Simulation summary

DFT (r2SCAN) run on Cu2ZnZrS4 (Pmn2_1, no. 31) finished: volume of the conventional unit cell = 318.6 Å³, number of formula units Z = 2
DFT (r2SCAN) run on WFe4Ni15 (P4/mmm, no. 123) finished: unit-cell volume (20 atoms) = 220.4 Å³
DFT (r2SCAN) run on Sr2Ni4GeP3 (P4mm, no. 99) finished: volume of the conventional unit cell (Z = 1) = 169.2 Å³, volume per atom = 16.92 Å³
RPBE run on L12 ZrRh3 finished: unit cell volume (4 atoms) = 63.08 Å³